Computed values

## ScRuH (Pmma)
r2SCAN meta-GGA results
reflectance (450 nm): 44 %
reflectance (550 nm): 48 %
reflectance (633 nm): 51 %
reflectance (650 nm): 52 %